First-principles data

Q: What does r2SCAN give for La3Au4Al4 (Immm)?
A: The imaginary part of the dielectric constant due to interband transitions at 0.5 eV is 59, the imaginary part of the dielectric constant due to interband transitions at 0.75 eV is 44, the imaginary part of the dielectric constant due to interband transitions at 1 eV is 36, the imaginary part of the dielectric constant due to interband transitions at 1.25 eV is 22, the imaginary part of the dielectric constant due to interband transitions at 1.5 eV is 17 and the imaginary part of the dielectric constant due to interband transitions at 2 eV is 12.

Q: What does r2SCAN give for VCrIrAl (F-43m)?
A: The imaginary part of the dielectric constant due to interband transitions at 3 eV is 29 and the imaginary part of the dielectric constant due to interband transitions at 5 eV is 8.6.

Task: estimate the r2SCAN result for NbW6Mo5 (Immm).
Answer: imaginary part of the dielectric constant due to interband transitions at 3 eV 24 and imaginary part of the dielectric constant due to interband transitions at 5 eV 25

Q: What does r2SCAN give for Mg2AuBi (P4/mmm)?
A: The imaginary part of the dielectric constant due to interband transitions at 0.5 eV is 38, the imaginary part of the dielectric constant due to interband transitions at 0.75 eV is 62, the imaginary part of the dielectric constant due to interband transitions at 1 eV is 40, the imaginary part of the dielectric constant due to interband transitions at 1.25 eV is 21, the imaginary part of the dielectric constant due to interband transitions at 1.5 eV is 17 and the imaginary part of the dielectric constant due to interband transitions at 2 eV is 9.8.

Task: estimate the r2SCAN result for Ca2IrPt3Ge4 (P-4m2).
Answer: imaginary part of the dielectric constant due to interband transitions at 0.5 eV 44, imaginary part of the dielectric constant due to interband transitions at 0.75 eV 47, imaginary part of the dielectric constant due to interband transitions at 1 eV 35, imaginary part of the dielectric constant due to interband transitions at 1.25 eV 31, imaginary part of the dielectric constant due to interband transitions at 1.5 eV 28 and imaginary part of the dielectric constant due to interband transitions at 2 eV 16

Q: What does r2SCAN give for HoMn12 (I-4m2)?
A: The imaginary part of the dielectric constant due to interband transitions at 0.5 eV is 32, the imaginary part of the dielectric constant due to interband transitions at 0.75 eV is 42, the imaginary part of the dielectric constant due to interband transitions at 1 eV is 35, the imaginary part of the dielectric constant due to interband transitions at 1.25 eV is 33, the imaginary part of the dielectric constant due to interband transitions at 1.5 eV is 27 and the imaginary part of the dielectric constant due to interband transitions at 2 eV is 17.

Q: What does r2SCAN give for CaY2Mg6 (P6/mmm)?
A: The imaginary part of the dielectric constant due to interband transitions at 0.5 eV is 84, the imaginary part of the dielectric constant due to interband transitions at 0.75 eV is 57, the imaginary part of the dielectric constant due to interband transitions at 1 eV is 32, the imaginary part of the dielectric constant due to interband transitions at 1.25 eV is 16, the imaginary part of the dielectric constant due to interband transitions at 1.5 eV is 12 and the imaginary part of the dielectric constant due to interband transitions at 2 eV is 12.

Task: estimate the r2SCAN result for Ba2Ir3PdSn4 (P-4m2).
Answer: imaginary part of the dielectric constant due to interband transitions at 0.5 eV 67, imaginary part of the dielectric constant due to interband transitions at 0.75 eV 47, imaginary part of the dielectric constant due to interband transitions at 1 eV 37, imaginary part of the dielectric constant due to interband transitions at 1.25 eV 26, imaginary part of the dielectric constant due to interband transitions at 1.5 eV 18 and imaginary part of the dielectric constant due to interband transitions at 2 eV 13

Q: What does r2SCAN give for ZrRuRhAl (F-43m)?
A: The imaginary part of the dielectric constant due to interband transitions at 0.5 eV is 35, the imaginary part of the dielectric constant due to interband transitions at 0.75 eV is 37, the imaginary part of the dielectric constant due to interband transitions at 1 eV is 34, the imaginary part of the dielectric constant due to interband transitions at 1.25 eV is 31, the imaginary part of the dielectric constant due to interband transitions at 1.5 eV is 29 and the imaginary part of the dielectric constant due to interband transitions at 2 eV is 22.

Task: estimate the r2SCAN result for Cr2AsSe (P-6m2).
Answer: imaginary part of the dielectric constant due to interband transitions at 3 eV 8.3 and imaginary part of the dielectric constant due to interband transitions at 5 eV 8.9

Task: estimate the r2SCAN result for LaAlSn2 (P4/mmm).
Answer: imaginary part of the dielectric constant due to interband transitions at 0.5 eV 116, imaginary part of the dielectric constant due to interband transitions at 0.75 eV 81, imaginary part of the dielectric constant due to interband transitions at 1 eV 49, imaginary part of the dielectric constant due to interband transitions at 1.25 eV 38, imaginary part of the dielectric constant due to interband transitions at 1.5 eV 31 and imaginary part of the dielectric constant due to interband transitions at 2 eV 17

Task: estimate the r2SCAN result for Sr2Zn15Al2 (R-3m).
Answer: imaginary part of the dielectric constant due to interband transitions at 0.5 eV 121, imaginary part of the dielectric constant due to interband transitions at 0.75 eV 74, imaginary part of the dielectric constant due to interband transitions at 1 eV 53, imaginary part of the dielectric constant due to interband transitions at 1.25 eV 47, imaginary part of the dielectric constant due to interband transitions at 1.5 eV 45 and imaginary part of the dielectric constant due to interband transitions at 2 eV 43